formula	symmetry	theory	calculated band gap with spin-orbit coupling [eV]
SrMg5Br12	C2/m	HSE06	5.27
Hg2TeSe	R3m	HSE06	0.00
BiSn2Te4	Fdd2	HSE06	0.00
Te3Se4	C2/m	r²SCAN+rVV10	0.00